Calculated properties

crystal  symmetry  case  functional  remark  result
ScRhNiLi  F-43m  -  HSE06  -  formation energy per atom -0.5 eV per atom
HgMgC4N4S4  I-4  -  vdW-DF3-opt1  doubtful: it relaxed to a cell whose proportions differ from the given one's by over 8%  hole effective mass (harmonic mean over directions) 2.754 m₀
CaAuSb  P63mc  +2.4% uniaxial strain along [1-100]  PBEsol  -  DOS near EF (about ±0.2 eV) 0.069 states/eV per atom; strain energy per atom 3.473 meV atom⁻¹; uniaxial stress (tension positive) 1.906 GPa
Pb2SnSe3  Immm  lattice fixed to that of Pb2SnS3  PBEsol  -  avg. NN distance rNN 2.894 angstrom; mean distance between the selenium site and the 6 closest atoms 2.928 angstrom
Sc2RhGa3  Fmmm  -  r2SCAN  -  volume 17 Å³/atom
MnNp2I8  C2/m  -  r2SCAN+U+rVV10  -  shortest Mn–I distance 2.90 angstrom; shortest Np–I distance 3.11 angstrom
Y4RuNi3  I4/mmm  I4/mmm ordering, 42% unlike pairs  r2SCAN  -  volume 19 Å³/atom
potassium sesquioxide (K4(O2)3)  Cc  -  r2SCAN  -  Bader volume averaged over K sites 19.0 Å3; Bader volume averaged over O sites 15.3 Å3
In5P2As2Sb  Cm  -0.8% uniaxial strain along [100]  HISS+SOC  -  calculated bandgap 0.8 eV
amorphous In16P12Te72  -  -  r2SCAN+rVV10  a learned potential made the glass; its conductivities tend to be high  Cahill-Pohl lower limit to the thermal conductivity at 300 K 0.25 W/(m·K); high-temperature minimum thermal conductivity (Cahill model) 0.25 W/(m·K); longitudinal acoustic (LA) sound velocity vLA 2.27 km s⁻¹; transverse speed of sound 1.24 km s⁻¹
CaScIrO6  P-31c  (0001) facet, terminated by half a layer of Ca over 3 O  r2SCAN  -  change in distance of the outermost Ca atoms from the slab midplane on relaxation -1.37 angstrom
SrPdNiZn  R3m  -  MACE-MPA-0 (machine-learned potential)  -  Voigt–Reuss–Hill shear modulus 24.72 GPa; modulus of elasticity (Hill average) 64.14 GPa; second-order elastic constant C11 115.5 GPa; second-order elastic constant C12 46.64 GPa; second-order elastic constant C13 20.06 GPa; second-order elastic constant C33 83.43 GPa
NbCoPd4  Amm2  -  PBEsol  -  calculated bandgap 0.0 eV
CrRhSnO6  P42nm  -  HSE06  -  calculated bandgap 0.2 eV
La6P3OS2  C2/m  -  r2SCAN+rVV10  -  La 5d orbital occupancy per atom 1.9; lanthanum 5d band centre (filled states only, Fermi level at zero) -2.94 eV; La 4f orbital occupancy per atom 0.2; lanthanum 4f band centre (filled states only, Fermi level at zero) -2.43 eV; P 3p orbital occupancy per atom 3.7; phosphorus 3p band centre (filled states only, Fermi level at zero) -2.51 eV
Th(SeO3)(SeO4)  P21/c  -  HSE06  -  calculated Eg (direct) 5.99 eV; calculated band gap with SOC 5.97 eV; calculated smallest direct gap including spin–orbit coupling (SOC) 5.99 eV